r2SCAN+U run on O5 Ta1 V1 (space group P4/n) finished: net moment per formula unit = 0.00 μB
DFT (r2SCAN) run on Nb2Ni9Cu (space group P4/mmm) finished: net moment per formula unit = 0.42 μB
DFT (r2SCAN) run on Ca1 Fe2 P2 (space group I4/mmm) finished: net moment per formula unit = 0.00 μB
r2SCAN+rVV10 run on Ca3GeN (space group Pm-3m) (remark: the magnetic order is undecided) finished: net moment per formula unit = 0.48 μB
r2SCAN+rVV10 run on Cu1 H2 S4 (space group C2/m) finished: net moment per formula unit = 0.00 μB
DFT (r2SCAN) run on Cr1 Cu2 Pt9 (space group P4/mmm) (remark: another spin order may be lower) finished: net moment per formula unit = 3.61 μB
HSE06+D3 run on Al5 Bi1 Sb4 (space group R3m) finished: net moment per formula unit = 0.00 μB
hybrid DFT (HSE06) run on Ga3 S2 Se1 (space group Cmcm) finished: net moment per formula unit = 0.00 μB
DFT (r2SCAN) run on ScTa2C3 (space group Immm) finished: net moment per formula unit = 0.00 μB
rMS-RPBEl run on MnPtCo3Ni3 (space group Amm2) (remark: another spin order may be lower) finished: net moment per formula unit = 11.11 μB
DFT (r2SCAN) run on Cu2 Fe1 Ga1 S4 (space group I-42m) finished: net moment per formula unit = 0.00 μB
DFT (PBEsol) run on Co1 Pd3 Pt12 (space group P4/mmm) (remark: another spin order may be lower) finished: net moment per formula unit = 3.93 μB
DFT (r2SCAN) run on Hf4CoAg (space group F-43m) (remark: the magnetic order is undecided) finished: net moment per formula unit = 0.20 μB
DFT (PBE) run on GdZnGa (space group P-6m2) finished: net moment per formula unit = 7.39 μB
DFT (r2SCAN) run on Ir1 Si2 (space group Fm-3m) finished: net moment per formula unit = 0.00 μB
DFT (r2SCAN) run on B3 calcium oxide finished: net moment per formula unit = 0.00 μB
r2SCAN+rVV10 run on Cs2PoSe3 (space group Cm) finished: net moment per formula unit = 0.00 μB
r2SCAN+rVV10 run on Ag2CdSiSe4 (space group I-4) finished: net moment per formula unit = 0.00 μB
DFT (r2SCAN) run on Li2CN2 (space group P42/mnm) finished: net moment per formula unit = 0.00 μB
DFT (r2SCAN) run on B10 Hf4 O2 Rb1 Sc2 (space group P-6m2) finished: net moment per formula unit = 0.00 μB
DFT (r2SCAN) run on Ca2 Ni3 Rh1 (space group R-3m) finished: net moment per formula unit = 0.37 μB
r2SCAN+rVV10 run on OsSbP (space group P21/c) finished: net moment per formula unit = 0.00 μB
DFT (r2SCAN) run on C2 Hf1 N2 Sr2 V1 (space group P6_3/mmc) finished: net moment per formula unit = 0.00 μB
r2SCAN+D4 run on F6 Hg3 Pt1 Se2 (space group P-3m1) finished: net moment per formula unit = 0.00 μB
r2SCAN+U run on Fe3 O6 Ti1 (space group P1) finished: net moment per formula unit = 4.0 μB
DFT (r2SCAN) run on Mn1 S2 Se2 Ti2 (space group C2/m) finished: net moment per formula unit = 3.00 μB
HSE06+D3 run on Ba2 Bi1 Nb1 O6 (space group R-3) finished: net moment per formula unit = 0.00 μB
r2SCANh run on Li2 Mg1 P2 Zn1 (space group P-4m2) finished: net moment per formula unit = 0.00 μB
r2SCAN+rVV10 run on Ir3Pt2P2 (space group Pmmn) finished: net moment per formula unit = 0.00 μB
r2SCAN+rVV10 run on Al1 Li3 S4 V1 (space group P2_1/m) finished: net moment per formula unit = 0.00 μB
WC run on Fe7 Pd1 (space group Im-3m) finished: net moment per formula unit = 18.57 μB
DFT (r2SCAN) run on Mn2 O9 Sr3 Ti1 (space group P-3m1) finished: net moment per formula unit = 0.00 μB